First-principles data

Within r2SCAN, BeGa₂SiAs₄ (I4̄2m, tetragonal) is found to have a strain at the best match to Si(001) that keeps its symmetry of 1.0 %, a smallest cell that fits Si(001) within 2% of 30 Å², a strain at the best simple match to Si(001) that keeps its symmetry of 1.0 % and a strain at the best simple match to Si(001) of 1.0 %.

Within r2SCAN+U, Fr₂NaMoF₆ (Fm3̄m, cubic) is found to have a magnetisation of 0.19 T.

Within r2SCAN+rVV10, non-crystalline Sb–Te–Se (13 at.% Sb, 39 at.% Te and 48 at.% Se) (remark: a learned potential made the glass; its conductivities tend to be high) is found to have a Cahill-Pohl minimum thermal conductivity at 300 K of 0.24 W/(m K), a Cahill-Pohl minimum thermal conductivity at high temperature of 0.24 W/(m K), a longitudinal speed of sound of 2.16 km/s and a transverse speed of sound of 1.16 km/s.

Cl on O's site in Ge(TeO3)2 (P21/c) (site 4e at 0.19 0.09 0.24) was studied in r2SCAN with HSE06 band edges, where its zero phonon line (hole capture at charge 0) equals 3.13 eV, its relaxation energy (hole capture at charge 0) equals 1.34 eV, its mean phonon energy (hole capture at charge 0) equals 40 meV, its classical barrier to nonradiative capture (hole capture at charge 0) equals 0.60 eV, its emission peak if radiative (hole capture at charge 0) equals 1.79 eV and its emission width at 300 K (hole capture at charge 0) equals 0.67 eV.

Within r2SCAN+D4, Ti2(OH)2C (R-3m) is found to have a shear modulus of 71 GPa and a Young's modulus of 174 GPa.

Mg₈Au₂In₃ (Cmmm, orthorhombic) was studied in r2SCAN, where its formation energy equals -0.3 eV/atom.

Within r2SCAN, V15Mo (Cmmm) is found to have a magnetic moment of 0.0 μB/atom.

Within PBEsol, Nb on the Ta site in TaWN (P4/nmm, tetragonal) (1 in 8) is found to have a substitution energy of -0.1 eV.

Within r2SCAN, pseudobrookite Ga₂TiO₅ is found to have a quadrupole coupling size (Ti) of 2.33 MHz and a highest NQR line (Ti) of 0.475 MHz.

inverse perovskite Sr₃SnO was studied in optPBE-vdW, where its lowest optical phonon at the zone centre (negative if imaginary) equals 80.66 cm⁻¹.

Within HSE06 + spin-orbit coupling, mobile electrons in BiSbO₃ (Pnnm, orthorhombic) is found to have a Seebeck coefficient at 300 K (doping 1e+18 per cm³) of -534 μV/K, a Seebeck coefficient at 300 K (doping 1e+19 per cm³) of -337 μV/K, a Seebeck coefficient at 300 K (doping 1e+20 per cm³) of -154 μV/K and a Seebeck coefficient at 300 K (doping 1e+21 per cm³) of -38 μV/K.

ordered Ba₀.₂₅Ca₀.₇₅S (P4/mmm, tetragonal) was studied in r2SCAN (remark: doubtful), where its hole mass (harmonic mean over directions) equals 0.536 m_e.

The (01-12) surface of PbNiF6 (R-3) was studied in r2SCAN+U, where its surface energy equals 0.5 J/m2.

A 2D sheet of InSnSe₃ (P3̄1m, trigonal) (1 layer) was studied in mBEEF, where its surface electron affinity equals 4.8 eV.

amorphous Zr78Ni22 was studied in r2SCAN (remark: a learned potential made the glass), where its harmonic heat capacity (500 K) equals 0.292 J/(g K) and its harmonic heat capacity (600 K) equals 0.294 J/(g K).

a Ni₂In/Ge(111) stack was studied in r2SCAN with HSE06 band edges (remark: this method failed its lab check), where its electron barrier equals 0.55 eV and its hole barrier equals 0.10 eV.

Within r2SCAN, Mg₄IrAg₃ (P4/mmm, tetragonal) is found to have a states at the Fermi level per eV per atom of its element (Ir 5d) of 0.26 and a states at the Fermi level per eV per atom of its element (Ag 4d) of 0.025.

SrPtIn (P6̄2m, hexagonal) was studied in r2SCAN, where its states at the Fermi level equals 0.52 per eV per atom.

Within r2SCAN+rVV10, C₄H₁₂AgNS₅ (Cc, monoclinic) is found to have a shear modulus of 4.6 GPa, a Young's modulus of 12.3 GPa, a Poisson ratio of 0.33, a density of 2.02 g/cm³, a hydrostatic bulk modulus of 12.5 GPa and a universal anisotropy index of 0.98.

Within r2SCAN, ordered Mg₀.₅Hg₀.₅S (I4̄2d, tetragonal) (remark: signs depend on the cell's orientation) is found to have a second-harmonic coefficient (d14) of 20.6 pm/V.

K2BeMnCl6 (R32) was studied in HSE06, where its calculated band gap equals 5.0 eV.

Within HSE06, SrYBr5 (P21/m) is found to have a calculated band gap of 4.1 eV.

Nb6AlSb (Pm-3) was studied in r2SCAN, where its electrons per atom (filled shells, Nb 4d) equals 4.3, its band centre from the Fermi level (filled shells, Nb 4d) equals -1.80 eV, its electrons per atom (filled shells, Al 3p) equals 2.2, its band centre from the Fermi level (filled shells, Al 3p) equals -2.31 eV, its electrons per atom (filled shells, Sb 5s) equals 1.3 and its band centre from the Fermi level (filled shells, Sb 5s) equals -10.67 eV.

Within r2SCAN, a N–Se defect pair (N_S–Se_S) in 2H-molybdenum disulfide (P6₃/mmc, hexagonal) (remark: N_S–Se_S(-1) has its parts in two layers) is found to have a transition level above valence band (0/-1) of 0.12 eV.

Within r2SCAN, La₈CoRuIr₂ (P2/m, monoclinic) is found to have a states at Fermi level with spin-orbit coupling of 0.75 per eV per atom and a cohesive energy with spin-orbit coupling of 4.91 eV/atom.

The (100) facet of CeSF (cerium fluorosulfide) (P4/nmm, tetragonal) (13.6 Å film) was studied in MS-PBEl, where its work function equals 3.8 eV.

SiC (Imm2) (+0.75% biaxial strain in the (010) plane) was studied in PBEsol, where its calculated smallest direct gap equals 1.564 eV. In the lab, unstrained SiC (cubic, F-43m) shows a smallest direct gap of 6.0 eV (300 K).

LaMg7 (P-6m2) was studied in r2SCAN, where its permittivity at 633 nm (ε1) equals -20 and its permittivity at 633 nm (ε2) equals 17.

SrSiTeO6 (P312) was studied in r2SCAN, where its largest shear thickness coupling k2 equals 1.0 %, its largest clamped film e31f equals 0.37 C/m² and its largest harvesting figure equals 1.6 GPa.

Within PBEsol, La₃YSb₄ (Cmmm, orthorhombic) is found to have a bulk modulus of 59 GPa.

a t-ZrO₂(101)/hexagonal InN(0001)A junction was studied in r2SCAN+rVV10 with HSE06 band edges, where its valence offset (film less substrate) equals -2.57 eV and its conduction offset (film less substrate) equals 2.44 eV.

Within r2SCAN, RbCaP₃O₉ (P6̄c2, hexagonal) is found to have a formation energy of -2.6 eV/atom.